Simulation summary

According to PBEsol, ordered Cs$_{0.5}$Rb$_{0.5}$F$_{2}$ [Cmmm, #65] has a volume of the conventional unit cell (12 atoms) of 233.6 Å³ and a volume per atom of 19.47 Å³.
According to r2SCAN+rVV10, CaMnSe$_{2}$O$_{8}$ [C2/m, #12] has a volume of the unit cell of 329.4 Å³ and a number of formula units Z of 2.